DFT results

When BaSrC2O6 (space group C2/c, No. 15) (temperature: 300 K) is calculated with r²SCAN, the isochoric heat capacity is 1.88 MJ/(m³ K).